DFT results

formula	symmetry	functional	result
orthorhombic lithium copper sulfide (LiCuS)	Ibam, no. 72	HSEsol	unit cell volume 362.2 Å³; number of formula units Z 8
rhombohedral In₅P₃As₂	R3m, no. 160	GFN1-xTB (tight binding)	conventional cell volume (hexagonal axes) 813.7 Å³; number of atoms in the cell 30; volume per atom 27.12 Å³
triclinic chromium hafnium oxide (CrHf₁₅O₃₂)	P1, no. 1	r2SCAN meta-GGA	cell volume V 532.8 Å³; number of atoms in the cell 48
Sr2SiS4	Pnma	r2SCAN meta-GGA	volume of the conventional unit cell (Z = 4) 683.8 Å³
tetragonal Pt-Pd compound PtPd₈	I4/mmm, no. 139	GGA-PBEsol	volume of the conventional unit cell (18 atoms) 262.7 Å³
cubic MgBNi₃	Pm3̄m, no. 221	revTPSS	conventional cell volume (Z = 1) 55.71 Å³; volume per atom 11.14 Å³
stillwellite-type SrBPO₅	P3₂21, no. 154	GGA-PBEsol	cell volume (Z = 3) 277.2 Å³
tetragonal tantalum zirconium carbide (TaZrC₂)	P4̄m2, no. 115	GGA-PBE	unit-cell volume (4 atoms) 60.92 Å³
rhombohedral manganese fluoride (MnF₃)	R3̄c, no. 167	r2SCAN meta-GGA	cell volume V (hexagonal axes, 24 atoms) 324.2 Å³
L12 Au₃Cu	-	r2SCAN meta-GGA	cell volume (4 atoms) 64.54 Å³
Mo	Im-3m	RPBE	unit-cell volume (2 atoms) 32.09 Å³
rhombohedral NaH₆SeO₆F	R3, no. 146	SevenNet-0 (machine-learned potential)	conventional cell volume (hexagonal axes) 408.0 Å³; number of atoms in the cell 45; volume per atom 9.066 Å³
hexagonal barium silver silicide (BaAgSi)	P6₃/mmc, no. 194	r²SCAN+SOC	unit cell volume 168.2 Å³; number of formula units Z 2; volume per atom 28.03 Å³
orthorhombic barium gold scandium telluride (BaAuScTe₃)	Cmcm, no. 63	r2SCAN meta-GGA	volume of the unit cell 737.0 Å³; number of atoms in the cell 24
cubic sodium titanium oxide (NaTi₂O₄)	Fd3̄m, no. 227	r2SCAN meta-GGA	unit cell volume 643.4 Å³; number of formula units Z 8; volume per atom 11.49 Å³
Ba6ZnV2O12	C2/m	PBE+U	cell volume V (Z = 2) 657.7 Å³
monoclinic Hf-Ti-Mo-Ga compound Hf₃Ti₃Mo₂Ga₄	C2/m, no. 12	GGA-PBEsol	unit cell volume 397.3 Å³; number of atoms in the cell 24
AgO	P42/mmc	GGA-PBEsol	unit cell volume 57.02 Å³; number of formula units Z 2; volume per atom 14.26 Å³
CuAlSi2N4	I-4	r2SCAN meta-GGA	unit cell volume 156.8 Å³; number of atoms in the cell 16; volume per atom 9.800 Å³
orthorhombic Al₃PAs₂	Imm2, no. 44	GGA-PBEsol	volume of the unit cell 265.3 Å³; number of formula units Z 2; volume per atom 22.11 Å³
orthorhombic Sr₁₀Si₁₀O	Immm, no. 71	r2SCAN meta-GGA	cell volume V (Z = 2) 1113 Å³
tetragonal copper oxide (CuO)	I4/mmm, no. 139	r2SCAN meta-GGA	unit-cell volume (4 atoms) 41.60 Å³; volume per atom 10.40 Å³
tetragonal strontium yttrium cobalt oxide (Sr₂YCo₃O₈)	I4/mcm, no. 140	PBE+U	cell volume V 691.0 Å³; number of formula units Z 4; volume per atom 12.34 Å³
orthorhombic nickel hafnium telluride (NiHfTe)	Cmcm, no. 63	r²SCAN+rVV10	cell volume 253.2 Å³; number of atoms in the cell 12
orthorhombic Li₂BeGeO₄	C222₁, no. 20	r²SCAN+rVV10	cell volume (32 atoms) 304.3 Å³
monoclinic In₃PAsSb	Cm, no. 8	GGA-PBEsol	unit cell volume (12 atoms) 347.8 Å³; volume per atom 28.99 Å³
Zr4TiN5	R-3m	GGA-PBEsol	unit cell volume (hexagonal axes, 30 atoms) 339.6 Å³; volume per atom 11.32 Å³
Pt5Cu	P4/mmm	MEAM (force field)	unit cell volume 87.18 Å³; number of formula units Z 1; volume per atom 14.53 Å³
LaPt	Cmcm	r2SCAN meta-GGA	conventional cell volume (8 atoms) 202.4 Å³
rhombohedral nickel hafnium oxide (NiHfO₃)	R3̄, no. 148	r²SCAN+U	unit cell volume (hexagonal axes) 339.3 Å³; number of atoms in the cell 30
Be2ScF7	C2/c	PBE0	unit cell volume 669.2 Å³; number of atoms in the cell 40
tetragonal Cu-Mo compound CuMo₇	P4/mmm, no. 123	GGA-PBEsol	unit cell volume (8 atoms) 119.5 Å³